First-principles data

crystal, symmetry, system, functional, remark, result, measured
SnAl4O7, Pmn2_1, antisite Al on the Sn sublattice, r2SCAN with HSE06 band edges, -, transition level above valence band (+1/0) 2.95 eV; transition level below conduction band (+1/0) 1.72 eV; transition level above valence band (0/-1) 4.38 eV; transition level below conduction band (0/-1) 0.28 eV, -
MoCrO3, R-3, -, r2SCAN+U, -, quadrupole coupling size (Mo) 1.12 MHz; highest NQR line (Mo) 0.337 MHz; field gradient Vzz (O) -3.90 ×10²¹ V/m²; field gradient's asymmetry (O) 0.42; quadrupole coupling size (O) 2.41 MHz; highest NQR line (O) 0.700 MHz, -
NbIn2O3, P2_1, -, r2SCAN, -, density 6.09 g/cm³; cohesive energy 5.22 eV/atom; states at Fermi level 0.11 per eV per atom, -
V4W, R-3m, at 12 GPa, PET-OMAD-S (machine-learned potential), -, volume 12.7 Å³ per atom, -
Pd4Ba4Te3Se, Imm2, -, PET-OMat-S (machine-learned potential), without LO-TO splitting, top optical phonon 151 cm⁻¹, -
BaSiAs2(211) slab, I-42d, -, r2SCAN+rVV10, -, surface energy 0.76 J/m², -
In2CuZr, P4/mmm, same cell size and shape as ZrAgIn2, r2SCAN, -, mean distance to the nearest neighbour 3.064 Å; mean distance from the Cu site to its 12 nearest neighbours 3.087 Å, -
wurtzite InP(21-30) slab, P6_3mc, "top layer InP, then InP, from the bulk band edges", r2SCAN+rVV10, -, surface ionization energy 5.33 eV, InP (F-43m): surface ionisation energy 5.75 eV
PtIrGe2, Pmn2_1, -, r2SCAN, -, reflectance (450 nm) 49 %; reflectance (550 nm) 48 %; reflectance (633 nm) 51 %; reflectance (650 nm) 50 %, -
Cd2MgSe2S, Cmc2_1, -, r2SCAN+rVV10, -, vibrational free energy (50 K) 29 meV/atom; vibrational free energy (100 K) 24 meV/atom; vibrational free energy (200 K) 1 meV/atom; vibrational free energy (298 K) -32 meV/atom; vibrational free energy (600 K) -178 meV/atom; vibrational free energy (1000 K) -430 meV/atom, -
Cs2CaCd2Se4, C2/m, -, r2SCAN+rVV10, -, mean Bader charge (Cs) 0.79 e; mean Bader charge (Ca) 1.50 e; mean Bader charge (Cd) 0.70 e; mean Bader charge (Se) -1.12 e, -
HgAg2SiSe4(103) slab, I-42m, "top layer Se, then Si, from the bulk band edges", HSE06, -, surface electron affinity 5.03 eV, -
Sr5P8, C2/m, absolute temperature 300 K, r2SCAN+rVV10, -, median free path (heat carriers) 25 nm; median speed (heat carriers) 2.5 km/s; median lifetime (heat carriers) 9.7 ps, -
CaPt3As, P4/nmm, -, r2SCAN, -, bulk modulus 142 GPa, -
Ga2Fe3Ti, P4/mmm, -, BLYP, -, net moment 0.22 μB per atom, -
Cu2Sr4O7, P2_1/c, p-type transport, r2SCAN with spin–orbit coupling, "The undoped crystal's own electrons and holes change the coefficient by 10 μV/K or more up to 10¹⁹ per cm³ at 900 K, and the second set's often at heavier doping and lower temperature too. Those values hang on the gap, and on giving electrons and holes the same relaxation time. r2SCAN usually makes a gap too narrow", highest power factor over relaxation time (300 K) 6.8 ×10¹⁰ W/(m K² s), -
Pt9Co2Mn, P4/mmm, -, r2SCAN, -, mean Bader charge (Mn) 1.13 e; mean Bader charge (Co) 0.79 e; mean Bader charge (Pt) -0.30 e, -
ScSrH5, C2/c, -, r2SCAN with spin–orbit coupling, -, valence spin splitting 0.00 meV; valence spin splitting coefficient α 0.00 eV Å; conduction spin splitting 0.00 meV; conduction spin splitting coefficient α 0.00 eV Å, -
PtCrF6, P-31c, same cell size and shape as CoPtF6, PBEsol, -, net moment 0.50 μB per atom, -
Li2ZnGe, F-43m, -, LAK, -, calculated least direct gap 1.01 eV, -
Ga4Cu4La3, I-43m, -, r2SCAN, -, volume 20.0 Å³ per atom, -
Co4YAs2, P4_2/mnm, -, r2SCAN, -, net moment 0.86 μB per atom, -
InPd3Ca3, Cmcm, -, r2SCAN, -, reflectance (450 nm) 45 %; reflectance (550 nm) 48 %; reflectance (633 nm) 64 %; reflectance (650 nm) 66 %, -
Rb2IF5, P-1, -, r2SCAN, -, calculated least direct gap 3.71 eV; calculated band gap with spin-orbit coupling 3.60 eV, -